Simulation summary

r²SCAN+rVV10 run on Ta₂N₃ (#115) finished: total magnetic moment per atom = 0.00 Bohr magnetons per atom
r2SCAN run on La2PuN4 (Pbam) finished: total magnetic moment per atom = 0.00 Bohr magnetons per atom
r2SCAN run on cadmium aluminum selenide (#227) finished: total magnetic moment per atom = 0.00 Bohr magnetons per atom
r²SCAN+rVV10 run on NaYbCl₄ (#13) finished: total magnetic moment per atom = 0.00 Bohr magnetons per atom